DFT results

Cs$_{3}$NaSb$_{2}$ (C2/c) / r2SCAN+rVV10 / electron occupation of the 5p subshell per cesium atom: 6.0 / occupied Cs 5p band center relative to the valence band maximum: -10.11 eV / electron occupation of the 5s subshell per antimony atom: 1.8 / occupied Sb 5s band center relative to the valence band maximum: -8.11 eV / electron occupation of the 5p subshell per antimony atom: 4.3 / occupied Sb 5p band center relative to the valence band maximum: -1.29 eV
Ag2CuSbS4 (I-4) / HSE12 / atomic volume: 22.7 Å³ per atom